Calculations on Sn17Ge6 [I-43m] (temperature: 300, bands: hse06, carriers: holes, doping: 19) with r2SCAN's bands fitted to HSE06's (with spin-orbit coupling) yield an input bandgap (HSE06+SOC) of 1.12 eV.
With r2SCAN's bands fitted to HSE06's (with spin-orbit coupling), we obtain for AuAsTe [C2/c] (temperature: 600, bands: hse06, carriers: holes, doping: 19) an input bandgap (HSE06+SOC) of 0.58 eV.
With r2SCAN's bands fitted to HSE06's (with spin-orbit coupling), we obtain for In3GaO6 [No. 148] an input bandgap (HSE06+SOC) of 2.99 eV.
With r2SCAN's bands fitted to HSE06's (with spin-orbit coupling), we obtain for Ag3AuIn2Ga2Te8 [No. 3] an input bandgap (HSE06+SOC) of 0.67 eV.